β-BaB₂O₄ | HSE06 hybrid DFT | magnetization M 0.00 μB/atom
Y4Bi2F in I4/mmm | r2SCAN meta-GGA (remark: the magnetic order is undecided) | magnetization M 0.09 μB/atom
trigonal Tl₂TeO₆ in P3̄1m | r2SCAN meta-GGA | magnetization M 0.00 μB/atom
HfMo4Ge3 in Ima2 | DFT (PBE) | magnetization M 0.00 μB/atom
cubic PbSiO₃ in Pm3̄m | r2SCAN meta-GGA | magnetization M 0.00 μB/atom
rhombohedral Al₂CaP₂ in R3̄m | r2SCAN+rVV10 | magnetization M 0.00 μB/atom
orthorhombic InS in Pbca | r2SCAN meta-GGA | magnetization M 0.00 μB/atom
cubic LiNa₂P in F4̄3m | r2SCAN meta-GGA | magnetization M 0.00 μB/atom
Th2RhAu in P-6m2 | r2SCAN meta-GGA | magnetization M 0.00 μB/atom
CaLuRuH6 in F-43m | r2SCAN meta-GGA | magnetization M 0.00 μB/atom
Ba3NiPuO6 in R-3c | r2SCAN meta-GGA (remark: the magnetic order is undecided) | magnetization M 0.55 μB/atom
tetragonal SnYSbO₆ in P4₂nm | HSE06 hybrid DFT | magnetization M 0.00 μB/atom